Computed values

monoclinic SnTe₂Se₆ (C2/m) was studied in r2SCAN+rVV10, where its nearest-neighbour bond length d(Sn–Se) equals 2.71 Å and its nearest-neighbour bond length d(Te–Se) equals 2.78 Å.
Within r²SCAN, orthorhombic Ni₁₄RhPt (Amm2) is found to have a d_NN(Ni–Ni) of 2.45 Å, a nearest-neighbour bond length d(Ni–Pt) of 2.50 Å and a nearest-neighbour bond length d(Ni–Rh) of 2.50 Å.